| Formula | Space group | Case | Theory | Lattice thermal conductivity along the c axis at 300 K (BTE, r2SCAN) [W/m-K] | observed |
|---|---|---|---|---|---|
| Ca₂ZrO₄ | Pbca, orthorhombic | temperature: 300 | DFT (r2SCAN) | 4.57 | - |
| WO₃ | P6, hexagonal | temperature: 300 | DFT (r2SCAN) | 6.62 | - |
| ZnTe | F-43m | temperature: 300 | r²SCAN+rVV10 | 20.58 | thermal conductivity = 0.18 W/(cm K) (300 K, lattice part) |
| Mg₂AlF₇ | P-1, triclinic | temperature: 300, grain: 20 | DFT (r2SCAN) | 7.71 | - |
| Y₂ZrO₅ | Pnma, orthorhombic | temperature: 300 | DFT (r2SCAN) | 4.34 | - |
| BP | P6₃mc, hexagonal | temperature: 300 | DFT (r2SCAN) | 300.46 | BP (cubic, F-43m): thermal conductivity = 500 W/(m K) (298 K) |
| chalcopyrite CuAlTe₂ | - | temperature: 300 | r²SCAN+rVV10 | 10.77 | thermal conductivity = 3.25 W/(m K) (chalcopyrite) |